r²SCAN+rVV10 run on ZnGa2Se4(100) covered by Hf(0001) finished: shortest distance across = 2.58 Å, interface dipole = -0.88 eV
r²SCAN+rVV10 run on Bi2O2Se(103) covered by ScPd3(110) finished: shortest distance across = 2.05 Å
r²SCAN+rVV10 run on 4H SiC(10-10) covered by WB2(0001), lattice match 3 finished: shortest distance across = 2.09 Å, interface dipole = -0.0273 eV
r²SCAN+rVV10 run on SrZn2P2(0001) covered by TiN(100) finished: shortest distance across = 2.21 Å, interface dipole = -1.07 eV
r²SCAN+rVV10 run on InOF(100) covered by hexagonal C(0001) finished: shortest distance across = 2.67 Å, interface dipole = -1.92 eV
r²SCAN+rVV10 run on CaP(10-10) covered by ScAs(100) finished: shortest distance across = 2.68 Å, interface dipole = 1.25 eV
r²SCAN+rVV10 run on CsICl2(11-20) covered by TaAs(101) finished: shortest distance across = 2.30 Å, interface dipole = -0.0362 eV
r²SCAN+rVV10 run on NaI(100) covered by Ir3Si(001) finished: shortest distance across = 2.66 Å, interface dipole = 1.95 eV
r²SCAN+rVV10 run on ScPO4(110) covered by TaB(010) finished: shortest distance across = 2.08 Å, interface dipole = 0.35 eV
r²SCAN+rVV10 run on Ta3N5(110) covered by LaMg3(100) finished: shortest distance across = 2.13 Å, interface dipole = -1.07 eV
r²SCAN+rVV10 run on ZnGa2O4(100) covered by Ir(100) finished: shortest distance across = 2.01 Å
r²SCAN+rVV10 run on trigonal La2O3(0001) covered by YRh2(111) finished: shortest distance across = 2.11 Å, interface dipole = 0.786 eV
r²SCAN+rVV10 run on CaHBr(001) covered by WO3(001) finished: shortest distance across = 2.56 Å
r²SCAN+rVV10 run on InSb(110) covered by Ti(10-10) finished: shortest distance across = 2.76 Å, interface dipole = -0.38 eV
r²SCAN+rVV10 run on rhombohedral Al2O3(0001) covered by HfTe3(001) finished: shortest distance across = 2.85 Å, interface dipole = -0.809 eV
r²SCAN+rVV10 run on c-BN(100) covered by MoB(001) finished: shortest distance across = 1.52 Å, interface dipole = 0.71 eV
r²SCAN+rVV10 run on triclinic HfZrO4(110) [baddeleyite (110)] covered by Re(10-10) finished: shortest distance across = 1.96 Å, interface dipole = 1.40 eV
r²SCAN+rVV10 run on Si(111) covered by CuAu3(111) finished: shortest distance across = 2.38 Å
r²SCAN+rVV10 run on AlF3(0001) covered by Pm(0001) finished: shortest distance across = 2.31 Å, interface dipole = -2.55 eV
r²SCAN+rVV10 run on F-43m InP(100) on F-43m InAs(100), fit 4 finished: shortest distance across = 2.57 Å
r²SCAN+rVV10 run on LaP(100) covered by Cu(111) finished: shortest distance across = 2.38 Å, interface dipole = 1.50 eV
r²SCAN+rVV10 run on GaP(111)B covered by hexagonal La(0001) finished: shortest distance across = 2.89 Å
r²SCAN+rVV10 run on AlN(11-20) covered by AlPO4(10-10) finished: shortest distance across = 1.87 Å
r²SCAN+rVV10 run on Fm-3m YB12(111) on Fm-3m Mg2Ge(111) finished: shortest distance across = 2.23 Å